Within DFT (r2SCAN), orthorhombic Ca2PdPt2 [Immm, no. 71] is found to have a volume of 20.9 Å³ per atom.
tetragonal HfTaZn2 [P4/mmm, no. 123] was studied in DFT (r2SCAN), where its density of states within about 0.2 eV of the Fermi energy equals 0.549 states/eV per atom, its avg. Fermi velocity v_F equals 4.768 10⁵ m/s, its Drude plasma energy ħω_p averaged over directions equals 4.963 eV, its in-plane Drude plasma frequency equals 5.466 eV, its ω_p ∥ c equals 3.760 eV and its (ρλ)_avg over directions equals 11.40 10⁻¹⁶ Ω m².
Within DFT (r2SCAN), hexagonal YMgGa [P-62m, no. 189] (remark: metallic, and in good metals electrons carry most of the heat) is found to have a B/G of 1.20, a longitudinal elastic wave velocity (v_l) of 5.49 km/s, a transverse speed of sound of 3.44 km/s, an average sound velocity of 3.79 km/s, a θ_Debye of 400 K and a minimum lattice thermal conductivity κ_min of 0.86 W/(m K).
Within hybrid DFT (HSE06), tetragonal Ac2CuO4 [I4/mmm, no. 139] is found to have a maximum magnitude of the atomic-sphere moment μ(Cu) of 0.68 μB.
Within hybrid DFT (HSE06), monoclinic Cd6S4TeSe [Cm, no. 8] (remark: doubtful: it includes the strain energy of another functional's geometry) is found to have a mixing energy relative to Cd3S2Se and Cd3S2Te in the Cmc21 structure of 2.557 meV atom⁻¹.
Germanium at the silicon position (GeSi) in amorphous silicon-nitrogen-oxygen (36.4 at.% Si, 18.2 at.% N and 45.5 at.% O) (site-averaged) was studied in hybrid DFT (HSE06) (remark: this method failed its lab check in oxides; a learned potential made the glass; HSE06 spreads holes too much in silica), where its acceptor ionization energy (0/-1) equals 4.31 eV, its (0/-1) acceptor level below the conduction band equals 1.15 eV, its (-1/-2) double acceptor level above the valence band equals 3.91 eV, its (-1/-2) double acceptor level below the conduction band equals 1.55 eV, its (0/-2) transition level above the valence band equals 4.11 eV and its (0/-2) transition level below the conduction band equals 1.35 eV.
Within DFT (r2SCAN), monoclinic Li5Mn4Ga5CrTe15 [Cm, no. 8] (temperature: 300) is found to have a 4ph scattering rate Γ_4ph normalised by the total rate for heat-carrying modes at room temperature (BTE with r2SCAN force constants) of 16.3 % and a phonon mean free path at which the normalized cumulative κ_L reaches 0.5 (BTE with r2SCAN, T = 300 K) of 20.6 nm.
Within r2SCAN+SOC, tetragonal TiMnRh2 [P4/mmm, no. 123] is found to have a Ti orbital moment for magnetization along the c axis of -0.010 μB.
tetragonal Y2PdPt4Si3 [P-4m2, no. 115] was studied in DFT (r2SCAN), where its occupation n_3p per Si atom equals 2.9 and its occupied Si 3p band center relative to the Fermi level equals -4.28 eV.
Within mBEEF, NbVC [P4/nmm] is found to have an E_form of -0.50 eV/atom.
monoclinic ScTiS3 [C2/m, no. 12] was studied in DFT (r2SCAN), where its electric field gradient (EFG) V_zz at scandium nuclei equals 0.61 ×10²¹ V/m², its EFG asymmetry parameter η at the Sc site equals 0.09, its magnitude of C_Q(Sc) equals 3.24 MHz, its highest nuclear quadrupole resonance frequency of scandium equals 0.693 MHz, its electric field gradient (EFG) V_zz at titanium nuclei equals 2.29 ×10²¹ V/m² and its EFG asymmetry parameter η at the Ti site equals 0.93.
ScInSe2 [P63/mmc] was studied in DFT (PBEsol), where its wavenumber of the lowest-lying optical phonon at the Brillouin zone centre (negative if imaginary) equals 41.73 cm⁻¹.
Within r2SCAN+rVV10, NH4InCl3 [P1] is found to have an E_hull of 17 meV atom⁻¹, a cohesive energy (E_coh) of 3.19 eV/atom and a density of 2.54 g/cm³.
Within MACE-MPA-0 (machine-learned potential), Th4N2Sb2SO [C222] (remark: without LO-TO splitting) is found to have a highest optical phonon frequency at Γ of 465 cm⁻¹.
monoclinic InGe3N3 [P2_1/m, no. 11] was studied in DFT (r2SCAN), where its E_form equals -0.05 eV/atom.
Within DFT (r2SCAN), tetragonal BaMg2ZnGe [I4mm, no. 107] is found to have an ε′(633 nm) of -3.9 and an imaginary part of the dielectric function at 633 nm of 24.
R-3m RbNdS2(0001) on R-3c Al2O3(0001) was studied in r2SCAN+rVV10 with HSE06 band edges (remark: 4f levels left out), where its valence band lineup (RbNdS2 measured from Al2O3) equals 2.66 eV and its conduction band lineup (RbNdS2 measured from Al2O3) equals -2.46 eV.
Within DFT (r2SCAN), monoclinic Sc5TaC4 [C2, no. 5] is found to have a modulus of elasticity in shear of 99 GPa and an elastic modulus (E) of 236 GPa.
Sc5ZrIn3 [P63/mcm] was studied in DFT (r2SCAN), where its plasma energy ħω_p equals 1.62 eV, its root-mean-square Fermi velocity equals 1.78 ×10⁵ m/s, its electrical resistivity times electron MFP equals 38.8 ×10⁻¹⁶ Ω m², its smallest principal plasma frequency equals 1.09 eV, its maximum plasma energy ħω_p equals 2.36 eV and its ρλ along the most favorable axis equals 20.0 ×10⁻¹⁶ Ω m².
monoclinic Mg2Si2AsP3 [C2, no. 5] was studied in DFT (r2SCAN) (remark: signs depend on the cell's orientation), where its d14 equals -4.7 pC/N, its d16 equals 4.4 pC/N, its d21 equals 1.0 pC/N, its d22 equals 0.2 pC/N, its d23 equals -1.2 pC/N and its d25 equals -0.9 pC/N.
Within hybrid DFT (HSE06), monoclinic TlY7Sc8O16(O2)8 [Cm, no. 8] is found to have a calculated E_g^SOC of 4.19 eV.
The (01-13) facet of 1T-VSe2 (top layer Se, then V) was studied in r2SCAN+rVV10, where its local moment on the vanadium atoms nearest the surface equals 0.75 μB.
Within r2SCAN+rVV10, blue vitriol (CuSO4·5H2O) is found to have an elastic modulus c45 of -1.0 GPa, an elastic modulus c46 of -4.7 GPa and an elastic modulus c56 of 2.1 GPa.
Within DFT (r2SCAN), the 237Np Mössbauer spectrum of tetragonal Yb2NpO6 [P4_2/mnm, no. 136] is found to have an isomer shift (IS) at the Np site relative to NpAl2 of -60 mm/s.